DFT results

We ran BEEF-vdW on YTi2Co2 [#139] and found that its density of states within about 0.2 eV of the Fermi energy is 0.868 states/eV per atom.

We ran HSE06 on Fe2WCSn [#123] (fixed Fe2CrCSn cell) and found that its density of states within about 0.2 eV of the Fermi energy is 0.269 states/eV per atom, its DOS spin polarization near EF is -65.89 %, its G_VRH is 88.39 GPa, its Hill-averaged Young's modulus is 215.7 GPa, its elastic tensor component C11 is 256.8 GPa and its elastic tensor component C12 is 78.94 GPa.

When TaWSi2 [#166] is calculated with r²SCAN, the density of states within about 0.2 eV of the Fermi energy is 0.692 states/eV per atom and the ⟨vF⟩ is 4.890 10⁵ m/s.

We ran GGA-PBEsol on the (101) surface of ordered MgIn0.8Al0.2 [#123] (slab thickness = 9.4 Å) (remark: doubtful) and found that its density of states within about 0.2 eV of the Fermi energy is 0.485 states/eV per atom.

We ran HISS on the (11-20) surface of Mg2NiSi [P63/mmc] (10.2 Å film) (remark: doubtful) and found that its density of states within about 0.2 eV of the Fermi energy is 0.190 states/eV per atom.

We ran HSE06 on WCo2Cu [#139] and found that its density of states within about 0.2 eV of the Fermi energy is 0.391 states/eV per atom and its ⟨vF⟩ is 5.571 10⁵ m/s.

We ran PBEsol+D3(BJ) on AuCu2SbS4 [#121] (+2% axial strain in the [001] direction) and found that its density of states within about 0.2 eV of the Fermi energy is 0.168 states/eV per atom.

When Rh3Mg2In [P4/mmm] is calculated with MS-PBEl, the density of states within about 0.2 eV of the Fermi energy is 0.389 states/eV per atom.

We ran HSE06 on Cu2Rh3Al5 [#123] and found that its density of states within about 0.2 eV of the Fermi energy is 0.221 states/eV per atom.

We ran SOGGA on the (100) surface of V8N [#136] (slab thickness = 17.2 Å) and found that its density of states within about 0.2 eV of the Fermi energy is 1.071 states/eV per atom.

When Zr3STe5 [P3m1] is calculated with vdW-DF, the density of states within about 0.2 eV of the Fermi energy is 0.239 states/eV per atom.

When Ti3Ru [#63] is calculated with mBEEF, the density of states within about 0.2 eV of the Fermi energy is 0.906 states/eV per atom.

When Ti2VSi3 [#38] (under 12 GPa pressure) is calculated with HSE06, the density of states within about 0.2 eV of the Fermi energy is 0.312 states/eV per atom.

When NbWV4 [F-43m] (on the lattice of MnWV4) is calculated with GGA-PBEsol, the density of states within about 0.2 eV of the Fermi energy is 0.515 states/eV per atom.

When MnIr2Sn4 [R-3m] (on the lattice of MnIr2Al4) is calculated with BEEF-vdW, the density of states within about 0.2 eV of the Fermi energy is 0.273 states/eV per atom.

When NbTaW [#74] is calculated with MS0, the density of states within about 0.2 eV of the Fermi energy is 0.402 states/eV per atom.

When CaLaCo4Ge4 [#123] is calculated with PBEsol+SOC, the density of states within about 0.2 eV of the Fermi energy is 0.726 states/eV per atom.

We ran r2SCAN+SOC on AuNi [#221] and found that its density of states within about 0.2 eV of the Fermi energy is 1.180 states/eV per atom.

When GaAl2N2P [P3m1] is calculated with r2SCAN+D3(BJ), the density of states within about 0.2 eV of the Fermi energy is 0.061 states/eV per atom.

When Y4BiSb3 [#65] is calculated with HSE06, the density of states within about 0.2 eV of the Fermi energy is 0.090 states/eV per atom.

We ran r²SCAN on AgInSb [#69] (remark: doubtful: it relaxed to a cell whose proportions differ from the given one's by over 8%) and found that its density of states within about 0.2 eV of the Fermi energy is 0.429 states/eV per atom, its isotropically averaged Drude plasma energy is 5.795 eV and its orientationally averaged ρλ figure of merit is 13.42 10⁻¹⁶ Ω m².

When a (111) thin film of Mn3Rh (~8 Å thick) is calculated with rVV10, the density of states within about 0.2 eV of the Fermi energy is 1.370 states/eV per atom.

When Mg3Pd4Ga2 [P-3m1] (-1.2% biaxial strain in the (0001) plane) is calculated with LDA, the density of states within about 0.2 eV of the Fermi energy is 0.372 states/eV per atom.

We ran GGA-PBEsol on BaAg5 [#216] and found that its density of states within about 0.2 eV of the Fermi energy is 0.602 states/eV per atom, its G_VRH is 19.15 GPa, its Hill-averaged Young's modulus is 52.72 GPa, its elastic tensor component C11 is 94.32 GPa, its elastic tensor component C12 is 59.33 GPa and its elastic tensor component C44 is 20.35 GPa.